First-principles data

Crystal & Space group & Functional & Remark & RPBE ΔE_ads(*H) [eV] \\
\hline
Os3NbTa4 & Pmmm, orthorhombic & RPBE & −0.95 eV on another face & -0.71 \\